Compound  Symmetry  Method  Remark  Magnetic moment per formula unit [μB]
NdLiOS  P4/nmm  GGA-PBE  other calculations of this phase find no net moment  3.0
rhombohedral GaTe  R3m  HSE06+D3  -  0.00
trigonal MoFeCl6  P-31m  r²SCAN+U+rVV10  -  0.00
monoclinic V2Mg21O24  P2/m  r²SCAN+U  -  0.00
cubic MgNaF3  Im-3  r²SCAN  -  0.00
rhombohedral IrBaF6  R-3  r²SCAN  -  1.00
orthorhombic Au2Rh2Ac3  Cmmm  r²SCAN  -  0.00
cubic BiFePb2O6  Fm-3m  r²SCAN  doubtful; another spin order may be lower  4.93
orthorhombic VCuCs2O4  Cmc21  r²SCAN  -  0.00
monoclinic FeSr2As2O8  C2/m  PBE+U  -  0.00
orthorhombic BaAgOBr  Pmma  GGA-PBE  -  0.00
tetragonal Ga4CoCr  P4/mmm  r²SCAN  -  0.00
monoclinic Sc6Se5S  C2/m  r²SCAN  -  0.00
tetragonal NiRb2CsF5  P4/mbm  r²SCAN  another spin order may be lower  2.00
rhombohedral TcAg6Br12  R-3  r²SCAN+rVV10  -  0.00
FeB-type MnB  Pnma  vdW-DF-cx  -  1.81
Sc3Re2GeB2  Fmm2  r²SCAN  -  0.30
monoclinic Cu2Os5Hf6Li2Sb6  C2  r²SCAN  -  0.00
rhombohedral Co3AsO4F3  R3  r²SCAN  -  0.00
Sc4Te4Se  I4/m  r²SCAN  -  0.00
rhombohedral AgRb3C4  R-3m  r²SCAN  -  0.00
BaCu(SeO3)2  Pmn21  r²SCAN+U  -  1.0
tetragonal Nb7BaO9  P4/mmm  GGA-PBE  -  0.00
K2OsONI5  Pnma  r²SCAN+rVV10  -  0.00